When HgTe [F-43m] is calculated with r2SCAN+rVV10, the vib. entropy (50 K) is 32.2 J/(mol K), the vib. entropy (100 K) is 58.2 J/(mol K), the vib. entropy (200 K) is 90.0 J/(mol K), the vib. entropy (298 K) is 109.4 J/(mol K), the vib. entropy (600 K) is 144.0 J/(mol K) and the vib. entropy (1000 K) is 169.4 J/(mol K). As measured, it has a standard entropy of 106.7 J/(mol K) (298 K).
When monoclinic KNdPdO₃ [#12] is calculated with DFT-r2SCAN, the vib. entropy (50 K) is 12.6 J/(mol K), the vib. entropy (100 K) is 45.0 J/(mol K), the vib. entropy (200 K) is 106.8 J/(mol K), the vib. entropy (298 K) is 154.2 J/(mol K), the vib. entropy (600 K) is 249.6 J/(mol K) and the vib. entropy (1000 K) is 324.0 J/(mol K).
When triclinic Zn(AsF₆)₂ [#2] is calculated with r2SCAN+rVV10, the vib. entropy (50 K) is 32 J/(mol K), the vib. entropy (100 K) is 94 J/(mol K), the vib. entropy (200 K) is 220 J/(mol K), the vib. entropy (298 K) is 326 J/(mol K), the vib. entropy (600 K) is 550 J/(mol K) and the vib. entropy (1000 K) is 732 J/(mol K).
When triclinic KH₂C₁₀O₈S₄ [#2] is calculated with DFT-r2SCAN, the vib. entropy (50 K) is 65 J/(mol K), the vib. entropy (100 K) is 152 J/(mol K), the vib. entropy (200 K) is 302 J/(mol K), the vib. entropy (298 K) is 422 J/(mol K), the vib. entropy (600 K) is 712 J/(mol K) and the vib. entropy (1000 K) is 980 J/(mol K).
We ran DFT-r2SCAN on CsNa2Cl3·2H2O [C2/c] and found that its vib. entropy (50 K) is 46 J/(mol K), its vib. entropy (100 K) is 122 J/(mol K), its vib. entropy (200 K) is 240 J/(mol K), its vib. entropy (298 K) is 323 J/(mol K), its vib. entropy (600 K) is 485 J/(mol K) and its vib. entropy (1000 K) is 614 J/(mol K).
We ran r2SCAN+rVV10 on tetragonal Cs₂PdI₂Cl₄ [#139] and found that its vib. entropy (50 K) is 92.7 J/(mol K), its vib. entropy (100 K) is 195.3 J/(mol K), its vib. entropy (200 K) is 327.6 J/(mol K), its vib. entropy (298 K) is 412.2 J/(mol K), its vib. entropy (600 K) is 565.2 J/(mol K) and its vib. entropy (1000 K) is 679.5 J/(mol K).
When orthorhombic MnThTe₃ [#63] is calculated with r2SCAN+rVV10, the vib. entropy (50 K) is 39.0 J/(mol K), the vib. entropy (100 K) is 98.5 J/(mol K), the vib. entropy (200 K) is 176.0 J/(mol K), the vib. entropy (298 K) is 224.0 J/(mol K), the vib. entropy (600 K) is 310.0 J/(mol K) and the vib. entropy (1000 K) is 373.5 J/(mol K).
When LaAgSb2 [P4/nmm] is calculated with r2SCAN+rVV10, the vib. entropy (50 K) is 28.8 J/(mol K), the vib. entropy (100 K) is 76.8 J/(mol K), the vib. entropy (200 K) is 139.2 J/(mol K), the vib. entropy (298 K) is 177.6 J/(mol K), the vib. entropy (600 K) is 246.8 J/(mol K) and the vib. entropy (1000 K) is 297.2 J/(mol K).
When orthorhombic VS [#63] is calculated with DFT-r2SCAN, the vib. entropy (50 K) is 2.0 J/(mol K), the vib. entropy (100 K) is 10.6 J/(mol K), the vib. entropy (200 K) is 31.8 J/(mol K), the vib. entropy (298 K) is 48.4 J/(mol K), the vib. entropy (600 K) is 81.0 J/(mol K) and the vib. entropy (1000 K) is 106.0 J/(mol K). Experiment gives VS (B8, P63/mmc) a standard entropy of 60.7 J/(mol K) (298 K).
When hexagonal La₃ZrSb₅ [#193] is calculated with r2SCAN+rVV10, the vib. entropy (50 K) is 55.8 J/(mol K), the vib. entropy (100 K) is 158.4 J/(mol K), the vib. entropy (200 K) is 296.1 J/(mol K), the vib. entropy (298 K) is 382.5 J/(mol K), the vib. entropy (600 K) is 537.3 J/(mol K) and the vib. entropy (1000 K) is 651.6 J/(mol K).
We ran DFT-r2SCAN on cubic CdRh₂O₄ [#227] and found that its vib. entropy (50 K) is 8.4 J/(mol K), its vib. entropy (100 K) is 31.5 J/(mol K), its vib. entropy (200 K) is 81.2 J/(mol K), its vib. entropy (298 K) is 127.4 J/(mol K), its vib. entropy (600 K) is 231.0 J/(mol K) and its vib. entropy (1000 K) is 315.7 J/(mol K).
We ran DFT-r2SCAN on ZnAl2S4 [I-4] and found that its vib. entropy (50 K) is 13.3 J/(mol K), its vib. entropy (100 K) is 47.6 J/(mol K), its vib. entropy (200 K) is 116.9 J/(mol K), its vib. entropy (298 K) is 172.2 J/(mol K), its vib. entropy (600 K) is 283.5 J/(mol K) and its vib. entropy (1000 K) is 371.0 J/(mol K).
We ran r2SCAN+U on K6Na2MnW6O24·12H2O [R-3m] and found that its vib. entropy (50 K) is 128 J/(mol K), its vib. entropy (100 K) is 405 J/(mol K), its vib. entropy (200 K) is 922 J/(mol K), its vib. entropy (298 K) is 1342 J/(mol K), its vib. entropy (600 K) is 2280 J/(mol K) and its vib. entropy (1000 K) is 3068 J/(mol K).
We ran r2SCAN+U on tetragonal Ba₅Y₈Mn₄O₂₁ [#87] and found that its vib. entropy (50 K) is 68 J/(mol K), its vib. entropy (100 K) is 247 J/(mol K), its vib. entropy (200 K) is 619 J/(mol K), its vib. entropy (298 K) is 920 J/(mol K), its vib. entropy (600 K) is 1520 J/(mol K) and its vib. entropy (1000 K) is 1991 J/(mol K).
When SrLaZnRuO6 [Pc] is calculated with DFT-r2SCAN, the vib. entropy (50 K) is 16 J/(mol K), the vib. entropy (100 K) is 61 J/(mol K), the vib. entropy (200 K) is 153 J/(mol K), the vib. entropy (298 K) is 228 J/(mol K), the vib. entropy (600 K) is 383 J/(mol K) and the vib. entropy (1000 K) is 506 J/(mol K).
We ran r2SCAN+rVV10 on monoclinic SnGeTe₂ [#6] and found that its vib. entropy (50 K) is 37.2 J/(mol K), its vib. entropy (100 K) is 87.6 J/(mol K), its vib. entropy (200 K) is 151.2 J/(mol K), its vib. entropy (298 K) is 190.0 J/(mol K), its vib. entropy (600 K) is 258.8 J/(mol K) and its vib. entropy (1000 K) is 310.0 J/(mol K).